HSE06 gives RbKNb2O6 (space group Amm2) (1 + 1 superlattice) a computed E$_g$ of 3.77 eV. DD-RSH-CAM with spin-orbit coupling gives Cs1 Ga1 Te2 (space group C2/c) a computed E$_g$ of 2.58 eV. HSE06 predicts that Cs1 Gd1 Te4 (space group P4/nbm) has a computed E$_g$ of 0.77 eV. HSE06 gives Br6 Mg1 Rb4 (space group R$\bar{3}$c) a computed E$_g$ of 5.28 eV. r²SCAN gives La2PtGa5 (space group Cmcm) a computed E$_g$ of 0.00 eV. HSE06 predicts that CsPbCuS2 (space group P2/c) has a computed E$_g$ of 1.66 eV. HSE06 predicts that C$_{14}$H$_9$ClN$_2$O$_2$S (space group P$\bar{1}$) has a computed E$_g$ of 3.01 eV. HSE06 predicts that InCr4S8 (space group F-43m) has a computed E$_g$ of 0.00 eV. r²SCAN gives Al1 B4 Hf1 (space group P6/mmm) a computed E$_g$ of 0.00 eV. MN15-L predicts that Mn1 Mo1 Ta2 (space group Fm$\bar{3}$m) has a computed E$_g$ of 0.00 eV. PBE0 predicts that As4 Ga2 Mg1 Sn1 (space group I$\bar{4}$2m) has a computed E$_g$ of 1.70 eV. HSE06 gives Ag2ZnI4 (space group I-42m) a computed E$_g$ of 3.18 eV. HSE06 predicts that Ir1 O5 Sr2 (space group Pnma) has a computed E$_g$ of 1.96 eV. HSE06 gives Na2 Nb1 O6 Re1 (space group P2$_1$/c) a computed E$_g$ of 0.35 eV. HSE06 gives Br6 Ca1 Na1 U1 (space group P$\bar{3}$1c) a computed E$_g$ of 3.09 eV. r²SCAN predicts that mertieite-II (Pd$_8$Sb$_3$) has a computed E$_g$ of 0.00 eV.